Simulation summary

r²SCAN gives Zr₃SnO₄F₆ (space group #225) a field gradient's asymmetry (O) of 0.00, a quadrupole coupling size (O) of 1.06 MHz, a highest NQR line (O) of 0.318 MHz, a field gradient Vzz (F) of 8.39 ×10²¹ V/m² and a field gradient's asymmetry (F) of 0.09.

r²SCAN predicts that SrNi₃P₃ (space group #223) has a field gradient's asymmetry (P) of 0.00.

r²SCAN predicts that LaRuPtGe₂ (space group #129) has a field gradient's asymmetry (La) of 0.00, a field gradient Vzz (Ru) of 9.12 ×10²¹ V/m² and a field gradient's asymmetry (Ru) of 0.00.

r²SCAN predicts that CrCo2Pt9 (space group P4/mmm) has a field gradient's asymmetry (Co) of 0.00.